Simulation summary

crystal; symmetry; theory; result
Nb2P5; Pnma; SevenNet-0 (machine-learned potential); "unit cell volume 450.2 Å³; number of formula units Z 4; volume per atom 16.08 Å³"
Rh2O3; R-3c; optB86b-vdW; unit-cell volume (hexagonal axes, Z = 6) 319.2 Å³
LaMo2Sn2C; P4/mmm; HSE12s; "unit cell volume 114.5 Å³; number of formula units Z 1"
AgCu2NiCl6 (silver copper nickel chloride); P-1; r²SCAN+U; "unit cell volume 210.0 Å³; number of formula units Z 1"